Task: estimate the r²SCAN+rVV10 result for V2TiCrO6 (space group R3).
Answer: mass density 4.96 g cm⁻³, ΔE vs. competing phases 1 meV atom⁻¹ and cohesion energy 6.38 eV atom⁻¹

Task: estimate the r2SCAN meta-GGA result for Lu3Ni2PdIn3 (space group P-62m).
Answer: mass density 10.27 g cm⁻³, cohesion energy 4.35 eV atom⁻¹ and density of states at the Fermi level 0.68 per eV per atom

Task: estimate the r²SCAN+rVV10 result for bismuth diselenide (BiSe2) (space group C2/m).
Answer: mass density 7.30 g cm⁻³, ΔE vs. competing phases 15 meV atom⁻¹ and cohesion energy 3.00 eV atom⁻¹

Q: What does r2SCAN meta-GGA give for TlAsS3 (space group P21/c)?
A: The mass density is 4.61 g cm⁻³, the ΔE vs. competing phases is 81 meV atom⁻¹ and the cohesion energy is 2.95 eV atom⁻¹.

Q: What does r2SCAN meta-GGA give for Ir2MoV3B4 (space group Pmm2)?
A: The mass density is 10.88 g cm⁻³, the ΔE vs. competing phases is 73 meV atom⁻¹, the cohesion energy is 6.52 eV atom⁻¹ and the density of states at the Fermi level is 0.53 per eV per atom.

Q: What does PBE+D3(BJ) give for BiGaSeTe2 (space group R3m)?
A: The mass density is 7.228 g cm⁻³, the mean NN distance is 2.877 Å, the a-axis length is 4.109 Å, the lattice parameter c is 28.89 Å and the avg. NN distance at the Ga site (6 neighbors) is 2.805 Å.

Q: What does r2SCAN meta-GGA give for RhVO4 (space group I41md)?
A: The mass density is 5.96 g cm⁻³, the ΔE vs. competing phases is 18 meV atom⁻¹ and the cohesion energy is 5.41 eV atom⁻¹.

Q: What does r2SCAN meta-GGA give for BaPbF4 (space group R-3m)?
A: The mass density is 6.28 g cm⁻³, the ΔE vs. competing phases is 6 meV atom⁻¹ and the cohesion energy is 4.76 eV atom⁻¹.